Computed values

| crystal | space group | theory | net magnetic moment [μB per formula unit] |
|---|---|---|---|
| RuAsTe | P2_1/c | DFT-r2SCAN | 0.00 |